Computed values

HSE run on ordered Mg₀.₅Hg₀.₅Si₀.₅Ge₀.₅As₂ (I4̄) finished: volume of the unit cell = 389.2 Å³, number of atoms in the cell = 16
r²SCAN run on AuAsO₄ (I4̄) finished: volume of the unit cell (12 atoms) = 163.4 Å³, volume per atom = 13.62 Å³